Simulation summary

crystal & symmetry & system & theory & result \\
\hline
Ge$_{5}$Si & #119 & +1.6% biaxial strain in the (001) plane, other dimensions held & SOGGA & E(ε) − E(0) 5.559 meV atom⁻¹; average in-plane stress (σ$_{xx}$ + σ$_{yy}$)/2 (tensile > 0) 2.621 GPa \\
O$_{3}$PdYb & #63 & - & r2SCAN & Yb-projected spin moment magnitude from a calculation with spin-orbit coupling 0.66 Bohr magnetons; Pd-projected spin moment magnitude from a calculation with spin-orbit coupling 0.44 Bohr magnetons; spin contribution to the total magnetic moment with SOC 0.10 μB per formula unit \\
Cs$_{3}$F$_{7}$Np & #8 & - & r2SCAN shifted to the HSE06 gap & photon energy hν at the 1 per micron onset of direct absorption 7.07 eV; computed absorption threshold measured from the band-gap energy 2.80 eV; photon energy hν at the 10 per micron onset of direct absorption 7.37 eV; α$_{direct}$ at λ = 589 nm 0.00 per μm; limiting efficiency of a 0.5-micrometre-thick solar cell based on the direct absorption spectrum 0.0 % \\
F$_{3}$Ge$_{3}$O$_{4}$P & #146 & - & r2SCAN & E$_{hull}$ 24 meV atom⁻¹; cohesion energy 4.63 eV/atom; calculated density 3.47 g/cm³ \\
CdFeO$_{8}$S$_{2}$ & #12 & - & r2SCAN+U & mean atomic volume 12.4 Å³ per atom \\
Bi$_{2}$La$_{4}$Sb & #122 & - & r2SCAN+rVV10 & bulk modulus B 50 GPa \\
Al$_{9}$Ir$_{2}$ & #14 & - & r2SCAN & one-dimensional r.m.s. amplitude of vibration of iridium atoms at 298 K 0.056 Å; one-dimensional r.m.s. amplitude of vibration of aluminum atoms at 298 K 0.094 Å \\
HfMnO$_{4}$ & #13 & at 600 K & r2SCAN+U & κ$_{ph}$ ∥ a 2.8 W/(m·K); b-axis lattice thermal conductivity 1.7 W/(m·K); κ$_{ph}$ ∥ c 2.6 W/(m·K) \\
TiW2RuN2 & Imm2 & - & LDA & density of electronic states g(E) within roughly 0.2 eV on either side of the Fermi level 0.450 states/eV per atom \\
HMg$_{2}$Sb & #129 & - & PBEsol & calculated density 4.048 g/cm³; mean NN distance 2.231 Å; length of lattice vector a 4.295 Å; unit-cell parameter c 7.624 Å; mean first-shell distance at the Mg site 2.181 Å \\
Ni$_{9}$Si$_{2}$V & #123 & - & r2SCAN & perceptual lightness L* 86; a* -2; CIELAB yellow-blue coordinate b* 4; chroma in the CIE L*a*b* colour space 4 \\
ordered Sc$_{0.2}$In$_{0.8}$N & #87 & - & r2SCAN & net magnetic moment μ 0.00 Bohr magnetons per atom \\